Simulation summary

We ran r2SCAN on CdHgZn2Se4 [P-42m] and found that its unit cell volume is 206.2 Å³ and its number of atoms in the cell is 8.
When CaGaN [#131] is calculated with LDA, the cell volume V is 94.73 Å³ and the number of atoms in the cell is 6.
We ran RPBE on rock-salt BaO [Fm-3m] and found that its volume of the conventional unit cell is 180.7 Å³, its number of atoms in the cell is 8 and its volume per atom is 22.58 Å³.
We ran vdW-DF3-opt2 on CdO4Sn3 [#38] and found that its volume of the unit cell (16 atoms) is 278.0 Å³.
We ran r2SCAN on GaTa4Te8 [#160] and found that its unit cell volume (hexagonal axes, 39 atoms) is 1057 Å³.
When HfV2S3Se3 [P3m1] is calculated with rVV10, the unit cell volume is 190.4 Å³, the number of atoms in the cell is 9 and the volume per atom is 21.15 Å³.
When CuMg3Sc4 [#123] is calculated with PBEsol, the conventional cell volume is 170.2 Å³ and the number of formula units Z is 1.
When AsBaLaNiO6 [#8] is calculated with CHGNet 0.3.0 (machine-learned potential), the unit cell volume (20 atoms) is 251.0 Å³ and the volume per atom is 12.55 Å³.
We ran PET-OMat-S (machine-learned potential) on L10 MnNi and found that its volume of the unit cell is 24.71 Å³ and its number of formula units Z is 1.
When MnV2O7 [R-3m] is calculated with r²SCAN+U, the conventional cell volume (hexagonal axes, 30 atoms) is 510.0 Å³.
We ran MEAM (force field) on Mn3Ni [#223] and found that its conventional cell volume (8 atoms) is 98.23 Å³.
We ran HSE06 on Ni3Sr [#166] (remark: doubtful: the cells may be in different spin or electronic states, so their differences needn't come from the stated change) and found that its cell volume (hexagonal axes, 12 atoms) is 214.9 Å³ and its volume per atom is 17.91 Å³.
We ran PBE on O9Pb2SnTi3 [#123] and found that its cell volume is 186.5 Å³, its number of atoms in the cell is 15 and its volume per atom is 12.43 Å³.
We ran r2SCAN on LuSn3 [#221] and found that its cell volume V (4 atoms) is 100.9 Å³ and its volume per atom is 25.23 Å³.
When AlCdPt4Zn2 [#38] is calculated with r2SCAN, the unit cell volume (Z = 4) is 478.8 Å³ and the volume per atom is 14.96 Å³.
When Br4P2STe [#1] is calculated with r²SCAN+D4, the unit-cell volume is 272.8 Å³ and the number of atoms in the cell is 8.
When Cd2SSe3Zn2 [#38] is calculated with PET-MAD-S 1.6 (machine-learned potential), the conventional cell volume is 396.2 Å³ and the number of atoms in the cell is 16.
When Ba5In [#123] is calculated with HSE06, the unit cell volume (Z = 1) is 348.7 Å³.
We ran PET-MAD-S 1.6 (machine-learned potential) on Cu2MgPd5 [#139] and found that its cell volume V is 227.4 Å³ and its number of formula units Z is 2.
We ran r2SCAN on Pt2B [Pnnm] and found that its unit cell volume (6 atoms) is 78.54 Å³ and its volume per atom is 13.09 Å³.
When AgNiPt4Rh3 [#42] is calculated with PBEsol, the unit cell volume is 512.7 Å³ and the number of formula units Z is 4.
We ran vdW-DF-C09 on Hg5SSe4 [#139] and found that its cell volume V is 438.4 Å³ and its number of atoms in the cell is 20.
We ran r2SCAN on Ga3InPd8Sr4 [#42] and found that its volume of the unit cell (64 atoms) is 1435 Å³.
We ran r²SCAN+rVV10 on Br6CsPbTm [#149] and found that its unit cell volume (9 atoms) is 370.3 Å³.